First-principles data

AuSbAs2 [C2/m] | r2SCAN | width of hyperbolic range: 0.00 eV | mean interband ε2 from 800 to 2500 nm: 34
SrIr4Zn8 [I4/mmm] | r2SCAN | width of hyperbolic range: 0.00 eV | mean interband ε2 from 800 to 2500 nm: 27
orthorhombic Ca₆Ni₂Sn [Immm] | r2SCAN | width of hyperbolic range: 0.00 eV | mean interband ε2 from 800 to 2500 nm: 27
rhombohedral Ca₃HfNb₃N₈ [R3̄m] | r2SCAN | width of hyperbolic range: 0.00 eV | mean interband ε2 from 800 to 2500 nm: 1.3
rhombohedral Ni₃AuGe₆ [R3̄m] | r2SCAN | width of hyperbolic range: 0.00 eV | mean interband ε2 from 800 to 2500 nm: 38
monoclinic La₃Au₂N [C2/c] | r2SCAN | width of hyperbolic range: 0.00 eV | mean interband ε2 from 800 to 2500 nm: 30
orthorhombic La₂Au₃Sn [Pmm2] | r2SCAN | width of hyperbolic range: 0.00 eV | mean interband ε2 from 800 to 2500 nm: 32
monoclinic LaAu₄In₅ [C2/m] | r2SCAN | width of hyperbolic range: 0.00 eV | mean interband ε2 from 800 to 2500 nm: 47
hexagonal Y₃Mg₃Pt₂Au [P6̄2m] | r2SCAN | width of hyperbolic range: 0.00 eV | mean interband ε2 from 800 to 2500 nm: 39
Mg6PdAg5 [P2/m] | r2SCAN | width of hyperbolic range: 0.00 eV | mean interband ε2 from 800 to 2500 nm: 12
HfNi3Zn9 [C2/m] | r2SCAN | width of hyperbolic range: 0.00 eV | mean interband ε2 from 800 to 2500 nm: 56
orthorhombic Hf₃IrC [Cmcm] | r2SCAN | width of hyperbolic range: 0.00 eV | mean interband ε2 from 800 to 2500 nm: 38
orthorhombic EuPdPt [Imma] | r2SCAN | width of hyperbolic range: 0.00 eV | mean interband ε2 from 800 to 2500 nm: 32
tetragonal LaGa₂Sn [P4/mmm] | r2SCAN | width of hyperbolic range: 0.00 eV | mean interband ε2 from 800 to 2500 nm: 42
BaAg6Ga2 [P4/mmm] | r2SCAN | width of hyperbolic range: 0.00 eV | mean interband ε2 from 800 to 2500 nm: 40
tetragonal MgCo₄Zn₈ [I4/mmm] | r2SCAN | width of hyperbolic range: 0.00 eV | mean interband ε2 from 800 to 2500 nm: 25
tetragonal CaZrZn [I4/mmm] | r2SCAN | width of hyperbolic range: 0.00 eV | mean interband ε2 from 800 to 2500 nm: 31
orthorhombic Zr₂NiRh [Amm2] | r2SCAN | width of hyperbolic range: 0.00 eV | mean interband ε2 from 800 to 2500 nm: 42
hexagonal Sr₂Mg₆Ga₃ [P6̄2m] | r2SCAN | width of hyperbolic range: 0.00 eV | mean interband ε2 from 800 to 2500 nm: 39
Tm2NiAs2 [P63/mmc] | r2SCAN | width of hyperbolic range: 0.14 eV | mean interband ε2 from 800 to 2500 nm: 14
trigonal CaPdPt₂Si₂ [P3̄m1] | r2SCAN | width of hyperbolic range: 1.09 eV | mean interband ε2 from 800 to 2500 nm: 23
orthorhombic BaPd₅P₃ [Cmcm] | r2SCAN | width of hyperbolic range: 0.00 eV | mean interband ε2 from 800 to 2500 nm: 32
orthorhombic La₂Pd₃Ga [Fmmm] | r2SCAN | width of hyperbolic range: 0.00 eV | mean interband ε2 from 800 to 2500 nm: 37
rhombohedral MgCu₉In₂ [R3̄m] | r2SCAN | width of hyperbolic range: 0.00 eV | mean interband ε2 from 800 to 2500 nm: 41
monoclinic MgPd₂In₆ [C2/m] | r2SCAN | width of hyperbolic range: 0.00 eV | mean interband ε2 from 800 to 2500 nm: 53
trigonal YCu₈Zn₃ [P3m1] | r2SCAN | width of hyperbolic range: 0.00 eV | mean interband ε2 from 800 to 2500 nm: 57
LaCu2ZnGa [I-4m2] | r2SCAN | width of hyperbolic range: 0.00 eV | mean interband ε2 from 800 to 2500 nm: 48
Sr2Pt3AuZn4 [P-4m2] | r2SCAN | width of hyperbolic range: 0.00 eV | mean interband ε2 from 800 to 2500 nm: 38